Calculations on Co3RhSi2 (cobalt rhodium silicide) (P2_1/m) with DFT (r2SCAN) yield a density of 8.28 g/cc, an energy relative to competing phases of 56 meV/atom, a cohesive energy Ec of 5.22 eV atom⁻¹ and a total density of states (TDOS) at EF of 0.49 per eV per atom. Calculations on Ta3Ni4Be2Si2 (tantalum nickel beryllium silicide) (Immm) with DFT (r2SCAN) yield a density of 10.53 g/cc, an energy relative to competing phases of 125 meV/atom, a cohesive energy Ec of 5.86 eV atom⁻¹ and a total density of states (TDOS) at EF of 0.39 per eV per atom. With r²SCAN+rVV10, we obtain for a-Ge-Se-Sb-Te (29 at.% Se, 14 at.% Sb and 13 at.% Te, balance Ge) (remark: a learned potential made the glass) a density of 5.21 g/cc. Calculations on CuMoTe2S6 (P1) with r²SCAN+rVV10 yield a density of 4.17 g/cc, an energy relative to competing phases of 50 meV/atom and a total density of states (TDOS) at EF of 0.14 per eV per atom. With r²SCAN+rVV10, we obtain for RbLaSi2Te2O12 (P312) a density of 4.94 g/cc, an energy relative to competing phases of 45 meV/atom and a cohesive energy Ec of 5.25 eV atom⁻¹. Calculations on La2PtGe2 (lanthanum platinum germanide) (P4_12_12) with DFT (r2SCAN) yield a density of 8.25 g/cc, an energy relative to competing phases of 30 meV/atom, a cohesive energy Ec of 5.34 eV atom⁻¹ and a total density of states (TDOS) at EF of 0.39 per eV per atom. With DFT (r2SCAN), we obtain for intermetallic Ti2MnFe3 (P6_3/mmc) a density of 6.51 g/cc, an energy relative to competing phases of 11 meV/atom, a cohesive energy Ec of 4.61 eV atom⁻¹ and a total density of states (TDOS) at EF of 0.47 per eV per atom. Calculations on La2GaSn2Ge (lanthanum gallium tin germanide) (P-6m2) with DFT (r2SCAN) yield a density of 6.768 g/cc, a mean nearest-neighbor separation of 2.920 Å, a unit-cell edge length a of 4.637 Å, a unit cell dimension c of 8.666 Å and an average of the 3 shortest interatomic distances from the Sn site of 2.677 Å. Calculations on ScCo4Ge2 (scandium cobalt germanide) (P4_2/mnm) with DFT (r2SCAN) yield a density of 7.56 g/cc. With a learned potential, we obtain for a-S-Ge-Te-Si-Sb (28 at.% Ge, 17.9 at.% Te, 17 at.% Si and 8 at.% Sb, balance S) a density of 3.663 g/cc, an atomic number density ρ0 of 32.928 atoms/nm³ and a mean number of nearest neighbours per atom of 3.030. With DFT (PBEsol), we obtain for Li2Si13C13 (R3m) a density of 2.97 g/cc and an energy relative to competing phases of 38 meV/atom. With DFT (r2SCAN), we obtain for EuAu4Si2 (europium gold silicide) (Cmmm) a density of 12.53 g/cc, an energy relative to competing phases of -17 meV/atom, a cohesive energy Ec of 4.06 eV atom⁻¹ and a total density of states (TDOS) at EF of 0.46 per eV per atom. With r²SCAN+rVV10, we obtain for CrP2N5 (C2/m) a density of 3.16 g/cc, an energy relative to competing phases of 168 meV/atom and a cohesive energy Ec of 4.73 eV atom⁻¹. With DFT (r2SCAN), we obtain for intermetallic MnPdAl2 (P4/mmm) a density of 6.32 g/cc. With DFT (r2SCAN), we obtain for TmBi2O4Br (P4/mmm) a density of 8.87 g/cc and an energy relative to competing phases of -59 meV/atom. With DFT (r2SCAN), we obtain for Lu7Fe2Te2 (lutetium iron telluride) (Imm2) (no spin) a density of 10.02 g/cc, a cohesive energy Ec of 4.43 eV atom⁻¹ and a total density of states (TDOS) at EF of 0.881 per eV per atom.